First-principles data

Formula & Symmetry & Functional & Remark & Result \\
\hline
Sr₄OF₆ & P4₂/nmc, No. 137 & DFT (r2SCAN) & - & calculated density 4.13 g/cc; energy relative to competing phases 36 meV atom⁻¹; atomization energy per atom 5.37 eV atom⁻¹ \\
TiNi₄Ga & F4̄3m, No. 216 & DFT-PBEsol & - & calculated bandgap energy 0.00 eV \\
Sr2Pt4AgIn3 & P-4m2 & DFT (r2SCAN) & - & absorption cross section per particle volume (C_abs/V) for a small sphere immersed in water, 400 to 700 nm 26 μm²/μm³; absorption cross section per particle volume (C_abs/V) for a small sphere immersed in water, 700 to 1350 nm 5.0 μm²/μm³ \\
NiFe₂O₄(011) [spinel (111)]/MoSe₂(0001) junction & - & r²SCAN+rVV10 & - & work of separation per unit area 0.388 J m-2; shortest nearest-neighbor distance across the interface 3.09 angstrom \\
Mg₂FeWO₆ & P1, No. 1 & r²SCAN+U & - & calculated bandgap energy 1.83 eV \\
LiAlSi₇As₂ & P3̄m1, No. 164 & Boltzmann equation in the hybrid HSE06 & without scattering by electrons; metallic, and in good metals electrons carry most of the heat; the lattice part leaves out scattering by electrons, so may be too high & κ_lat anisotropy (most conductive over least conductive direction) at T = 300 K in HSE06 9.3; phonon thermal conductivity κph at 300 K in the direction of poorest heat conduction, calculated with HSE06 3.42 W/m-K; mean phonon thermal conductivity at 300 K from Boltzmann transport with the HSE06 hybrid functional 22.24 W/m-K \\
Rb₂UWSb₂O₁₂ & P2, No. 3 & DFT (r2SCAN) & - & total magnetic moment per atom 0.00 μB/atom \\
CsMgAt3 & P63/mmc & r²SCAN+rVV10 & - & calculated minimum direct band gap 2.78 eV; calculated band gap including spin-orbit coupling 2.25 eV; calculated lowest direct energy gap with spin–orbit effects 2.27 eV \\